Calculated properties

HSE06 gives ScZn2CsBr8 (No. 148) a theoretical band gap E_g of 3.56 eV.
HSEsol predicts that ordered In0.875Al0.125AsS4 (No. 82) has a theoretical band gap E_g of 2.91 eV.
r²SCANh+SOC predicts that Cd2Zn3S2Te3 (R3m) has a theoretical band gap E_g of 0.73 eV.
r2SCAN gives SrBa2Te3 (No. 164) a theoretical band gap E_g of 2.01 eV.
HSE06 predicts that ZrBiO4 (No. 2) has a theoretical band gap E_g of 2.11 eV.
r²SCAN+U gives FeLi2Cs2O4 (No. 2) a theoretical band gap E_g of 1.25 eV.
r2SCAN gives Mn6La2BaSi6 (No. 139) a theoretical band gap E_g of 0.00 eV.
HSE06 predicts that TcBaF6 (No. 148) has a theoretical band gap E_g of 4.35 eV.